Simulation summary

| formula | space group | case | method | remark | result |
|---|---|---|---|---|---|
| C6H4AgNO2 | P2_1/c, no. 14 | - | r2SCAN+rVV10 | - | C44 3.6 GPa; C55 15.4 GPa; C66 4.3 GPa; C15 6.8 GPa; C25 -0.1 GPa; C35 7.9 GPa |
| Ca2PtSnO6 | P2_1/c, no. 14 | tin on the platinum site, optimal growth conditions for forming the defect | r2SCAN with HSE06 band edges | Its formation energy is below zero at every Fermi level, so either the crystal takes up this defect in bulk, or a competing phase that would limit it isn't listed | formation energy (EF = Eg/2) -0.33 eV |